We ran r2SCAN on Sr2NiCu3As4 [P-4m2] and found that its atomic volume is 18.3 Å³/atom. We ran r2SCAN on Al2 Au2 Ce1 [No. 129] and found that its atomic volume is 20.4 Å³/atom. We ran r2SCAN+rVV10 on I6 In1 Nb3 Te2 [No. 156] and found that its atomic volume is 36.6 Å³/atom. When HgSi4C4 [P3m1] is calculated with r2SCAN, the atomic volume is 11.9 Å³/atom. When Mo1 Nb1 Si1 Ti1 [No. 99] is calculated with AM05, the atomic volume is 15.3 Å³/atom. When C14 Be2V [No. 194] is calculated with PET-OMAD-S (machine-learned potential), the atomic volume is 9.5 Å³/atom. We ran r2SCAN on Cu1 Ni8 [No. 139] and found that its atomic volume is 10.6 Å³/atom. We ran revPBE+D3 on LaCuOTe [P4/nmm] and found that its atomic volume is 19.4 Å³/atom. When ordered In0.5Ga0.5Te [No. 166] is calculated with LDA, the atomic volume is 25.9 Å³/atom. We ran r2SCAN on Sc3Mg2Ru [P4/mmm] and found that its atomic volume is 21.2 Å³/atom. When Cu2 Mn1 O6 Ti1 [No. 10] is calculated with r2SCAN+U, the atomic volume is 10.2 Å³/atom. We ran SCAN on Bi1 N2 Sb1 Sr6 [No. 225] and found that its atomic volume is 28.2 Å³/atom.